Computed values

Cs2P2S6 (space group Immm) | DFT-r2SCAN | calculated E$_P$ at the smallest direct gap: 0.00 eV
Al$_8$GeO$_{14}$ (space group Pmc2$_1$, #26) | DFT-r2SCAN | calculated E$_P$ at the smallest direct gap: 0.00 eV